DFT results

crystal	symmetry	measured	method	remark	result
GdCrTeO6	P-31c	-	hybrid DFT (HSE06)	-	high-frequency dielectric constant 3.82; n 1.96; optical birefringence 0.138; optical reflectivity at photon energies below Eg 0.105; αe 13.1 Å³ per formula unit
K3Na4Si3(BF4)F18	Imm2	-	DFT (r2SCAN)	has imaginary modes	high-frequency dielectric constant 1.82; n 1.35; optical birefringence 0.003; optical reflectivity at photon energies below Eg 0.022; αe 21.9 Å³ per formula unit; highest polar longitudinal optical phonon frequency 1124 cm⁻¹
NaNiIO6	P312	-	hybrid DFT (HSE06)	-	high-frequency dielectric constant 4.32; n 2.08; optical birefringence 0.658; optical reflectivity at photon energies below Eg 0.123; αe 13.7 Å³ per formula unit
BaGa2B2O7	Cmcm	-	hybrid DFT (HSE06)	-	high-frequency dielectric constant 2.93; n 1.71; optical birefringence 0.080; optical reflectivity at photon energies below Eg 0.069; αe 13.9 Å³ per formula unit
Ga2CrSbO8	Cmmm	-	hybrid DFT (HSE06)	-	high-frequency dielectric constant 5.91; n 2.43; optical birefringence 0.503; optical reflectivity at photon energies below Eg 0.174; αe 18.1 Å³ per formula unit
NiTi(PO4)2	P2_1/m	-	hybrid DFT (HSE06)	-	high-frequency dielectric constant 3.41; n 1.85; optical birefringence 0.050; optical reflectivity at photon energies below Eg 0.088; αe 14.6 Å³ per formula unit
MgInAlTe4	I-4	-	r2SCAN and r2SCAN+rVV10	-	high-frequency dielectric constant 7.07; ionic dielectric constant 2.47; n 2.66; optical birefringence 0.019; optical reflectivity at photon energies below Eg 0.206; αe 37.5 Å³ per formula unit
α-MnSe	Fm-3m	electronic permittivity 8 (α, between 0.1 and 1.0 eV, infrared reflectivity dispersion analysis), refractive index 3.12 (at 589 nm)	r2SCAN and HSE06	-	high-frequency dielectric constant 8.06; ionic dielectric constant 16.2; n 2.84; optical birefringence 0.000; optical reflectivity at photon energies below Eg 0.230; αe 6.68 Å³ per formula unit
Y4C3	I-43d	-	hybrid DFT (HSE06)	-	high-frequency dielectric constant 12.3; n 3.51; optical birefringence 0.000; optical reflectivity at photon energies below Eg 0.310; αe 23.1 Å³ per formula unit
NaGaH3BP2O10	C2/c	-	hybrid DFT (HSE06)	-	high-frequency dielectric constant 2.57; n 1.60; optical birefringence 0.045; optical reflectivity at photon energies below Eg 0.054; αe 14.0 Å³ per formula unit
Ca4Mg[B4O6(OH)6](CO3)2	C2/m	-	r2SCAN and r2SCAN+rVV10	has imaginary modes	high-frequency dielectric constant 2.74; n 1.65; optical birefringence 0.072; optical reflectivity at photon energies below Eg 0.061; αe 28.1 Å³ per formula unit; highest polar longitudinal optical phonon frequency 3860 cm⁻¹
HfSn(PO4)2	C2/m	-	DFT (r2SCAN)	has imaginary modes	high-frequency dielectric constant 3.41; n 1.85; optical birefringence 0.085; optical reflectivity at photon energies below Eg 0.088; αe 17.7 Å³ per formula unit; highest polar longitudinal optical phonon frequency 1178 cm⁻¹
YAgP2Se6	P-31c	-	r2SCAN and r2SCAN+rVV10	-	high-frequency dielectric constant 6.84; ionic dielectric constant 4.41; n 2.62; optical birefringence 0.451; optical reflectivity at photon energies below Eg 0.200; αe 40.2 Å³ per formula unit
Ba3AsN	C2/m	-	hybrid DFT (HSE06)	-	high-frequency dielectric constant 8.21; n 2.87; optical birefringence 0.250; optical reflectivity at photon energies below Eg 0.233; αe 25.4 Å³ per formula unit
beta-CuI	P-3m1	CuI (F-43m): electronic permittivity 5.5 (optical dielectric constant); CuI (phase not stated): refractive index 2.346 (at 589 nm, cubic form)	r2SCAN and r2SCAN+rVV10	-	high-frequency dielectric constant 5.35; ionic dielectric constant 2.10; n 2.31; optical birefringence 0.109; optical reflectivity at photon energies below Eg 0.157; αe 7.40 Å³ per formula unit
Ba2CoSi2O7	P-42_1m	-	hybrid DFT (HSE06)	-	high-frequency dielectric constant 2.88; n 1.70; optical birefringence 0.009; optical reflectivity at photon energies below Eg 0.067; αe 16.9 Å³ per formula unit